Computed values

Q: What does DFT (r2SCAN) give for OSbYZn (space group P4/nmm)?
A: The single-axis rms displacement u_rms (Y, 0 K) is 0.039 Å, the single-axis rms displacement u_rms (Zn, 0 K) is 0.052 Å, the single-axis rms displacement u_rms (Sb, 0 K) is 0.042 Å and the single-axis rms displacement u_rms (O, 0 K) is 0.056 Å.

Task: estimate the DFT (r2SCAN) result for B2CCe (space group R-3m).
Answer: single-axis rms displacement u_rms (Ce, 0 K) 0.031 Å, single-axis rms displacement u_rms (B, 0 K) 0.057 Å and single-axis rms displacement u_rms (C, 0 K) 0.055 Å

Task: estimate the DFT (r2SCAN) result for BGaMn (space group Cmmm).
Answer: single-axis rms displacement u_rms (Mn, 0 K) 0.038 Å, single-axis rms displacement u_rms (Ga, 0 K) 0.044 Å and single-axis rms displacement u_rms (B, 0 K) 0.055 Å

Task: estimate the DFT (r2SCAN) result for Ba2Cu2HfS5 (space group C2/m).
Answer: single-axis rms displacement u_rms (Ba, 0 K) 0.041 Å, single-axis rms displacement u_rms (Cu, 0 K) 0.051 Å, single-axis rms displacement u_rms (Hf, 0 K) 0.035 Å and single-axis rms displacement u_rms (S, 0 K) 0.051 Å

Task: estimate the DFT (r2SCAN) result for BrEuH (space group P4/nmm).
Answer: single-axis rms displacement u_rms (Eu, 0 K) 0.039 Å, single-axis rms displacement u_rms (H, 0 K) 0.141 Å and single-axis rms displacement u_rms (Br, 0 K) 0.048 Å

Q: What does DFT (r2SCAN) give for Cl3La4NS3 (space group P63mc)?
A: The single-axis rms displacement u_rms (La, 0 K) is 0.038 Å, the single-axis rms displacement u_rms (N, 0 K) is 0.057 Å, the single-axis rms displacement u_rms (S, 0 K) is 0.055 Å and the single-axis rms displacement u_rms (Cl, 0 K) is 0.062 Å.

Task: estimate the DFT (r2SCAN) result for Ba5O9Pt2 (space group P321).
Answer: single-axis rms displacement u_rms (Ba, 0 K) 0.038 Å, single-axis rms displacement u_rms (Pt, 0 K) 0.027 Å and single-axis rms displacement u_rms (O, 0 K) 0.059 Å

Task: estimate the DFT (r2SCAN) result for B3Mn5 (space group I4/mcm).
Answer: single-axis rms displacement u_rms (Mn, 0 K) 0.036 Å and single-axis rms displacement u_rms (B, 0 K) 0.056 Å